Simulation summary

According to DFT (r2SCAN), Zn$_4$Ga in R$\bar{3}$m, No. 166 has an unscreened plasma energy of the conduction electrons of 10.68 eV, a smallest principal value of unscreened ħω_p of 8.90 eV, a lowest-energy plasmon of 12.56 eV, a plasmonic quality factor −ε$_1$/ε$_2$ at 633 nm of 2.0, an opaque-surface solar absorptance α$_{sol}$ of 12 % and a daylight transmittance of a 10 nm film of 15 %.
At the DFT (r2SCAN) level, Mo$_2$Rh$_9$Cu in P4/mmm, No. 123 shows a ħω_p of 5.09 eV, a v$_F$,rms of 4.57 ×10⁵ m/s, a ρ$_{0λ}$ product of 9.13 ×10⁻¹⁶ Ω m², a lowest free-carrier plasma energy of 4.00 eV, a largest principal value of ω$_p$ of 5.56 eV and an electrical resistivity times electron mean free path (ρ·λ) for transport along the best axis of 7.63 ×10⁻¹⁶ Ω m².
According to r2SCAN+U, Li$_2$FeV(P$_2$O$_7$)$_2$ in P1, No. 1 has a magnetic polarization J of 0.13 T.
At the r2SCAN+rVV10 level, K2Mn3Se4 in Ibam shows an electric field gradient V$_{zz}$ at K of 0.38 ×10²¹ V/m², a quadrupole asymmetry parameter for potassium of 0.15, an absolute value of the nuclear quadrupole coupling constant of potassium of 0.551 MHz, a max. NQR freq. (K) of 0.276 MHz, an electric field gradient V$_{zz}$ at Se of -6.37 ×10²¹ V/m² and a quadrupole asymmetry parameter for selenium of 0.15.
According to r2SCAN+U, BaFe$_3$(PO$_4$)$_3$ in Imma, No. 74 has a ΔE$_{hull}$ of 0.0 meV/atom and a ρ$_{calc}$ of 4.12 g/cc.
At the HSE06 + SOC level, holes in K$_2$SiAs$_2$ in Ibam, No. 72 shows a Seebeck coefficient at 900 K and a carrier concentration of 1e+18 cm⁻³ of 703 μV K⁻¹, a Seebeck coefficient at 900 K and a carrier concentration of 1e+19 cm⁻³ of 504 μV K⁻¹, a Seebeck coefficient at 900 K and a carrier concentration of 1e+20 cm⁻³ of 308 μV K⁻¹ and a Seebeck coefficient at 900 K and a carrier concentration of 1e+21 cm⁻³ of 119 μV K⁻¹.
According to DFT (r2SCAN), Sr2NiCuGe4 in Amm2 has an average atomic basin volume of strontium from Bader analysis of 18.3 Å^3, an average atomic basin volume of nickel from Bader analysis of 15.7 Å^3, an average atomic basin volume of copper from Bader analysis of 16.2 Å^3 and an average atomic basin volume of germanium from Bader analysis of 23.3 Å^3.
According to DFT (r2SCAN), CrMnRuSb in F-43m has an electron occupation of the 5s subshell per antimony atom of 1.5, an occupied Sb 5s band centre relative to E$_F$ of -11.57 eV, an electron occupation of the 5p subshell per antimony atom of 3.5 and an occupied Sb 5p band centre relative to E$_F$ of -5.43 eV.
According to DFT (r2SCAN), Y$_8$NSe$_3$S$_4$ in R$\bar{3}$m, No. 166 has an electron occupation of the 4d subshell per yttrium atom of 1.9, an occupied Y 4d band centre relative to E$_F$ of -3.46 eV, an electron occupation of the 2p subshell per nitrogen atom of 4.1, an occupied N 2p band centre relative to E$_F$ of -4.04 eV, an electron occupation of the 4p subshell per selenium atom of 4.6 and an occupied Se 4p band centre relative to E$_F$ of -5.12 eV.
At the r2SCAN + SOC level, holes in Hg$_3$SeS$_2$ in Cmc2$_1$, No. 36 (remark: The undoped crystal's own electrons and holes change the coefficient by 10 μV/K or more up to 10¹⁹ per cm³ at 300 K, up to 10²⁰ at 600 K and up to 10²⁰ at 900 K, and the second set's often at heavier doping and lower temperature too. Those values, of which some even have their sign reversed, hang on the gap, and on giving electrons and holes the same relaxation time. r2SCAN can close a real gap. HSE06 gives these bands a gap of 0.23 eV) shows a (PF/τ)_max (300 K) of 7.4 ×10¹⁰ W/(m K² s), a (PF/τ)_max (600 K) of 24 ×10¹⁰ W/(m K² s) and a (PF/τ)_max (900 K) of 41 ×10¹⁰ W/(m K² s).
According to DFT (r2SCAN), Tl$_3$La(BO$_3$)$_4$ in R32, No. 155 has an ab-plane hole mass of 2.3 m0 and a c-axis hole mass m$_h$,c of 6.0 m0.
At the DFT (r2SCAN) level, Sr$_3$Pd$_3$Ga$_8$ in C2/m, No. 12 shows a reflectance at 450 nm of 57 %, a reflectance at 550 nm of 63 %, a reflectance at 633 nm of 64 % and a reflectance at 650 nm of 64 %.
According to PET-OMat-S (machine-learned potential), Ta$_6$Ge$_2$P in P$\bar{6}$2m, No. 189 has a lowest q = 0 optical phonon frequency ν$_{opt}$ (minus sign if imaginary) of 49.26 cm-1.
At the rVV10 level, Nb substituting for S in SO3 in P21/c (1 in 8) shows a substitution energy of -3.49 eV.
At the DFT (r2SCAN) level, PdInGa$_3$ in P2$_1$/m, No. 11 shows a resistivity–mean free path product along the worst axis of 23.9 ×10⁻¹⁶ Ω m².
At the r2SCAN+rVV10 level, CsLa$_2$Ag$_3$Te$_5$ in Cmcm, No. 63 shows a ρ$_{calc}$ of 6.32 g/cc, an E$_{compound}$ − E$_{competing}$ phases of -8 meV/atom and a cohesion energy of 3.97 eV atom⁻¹.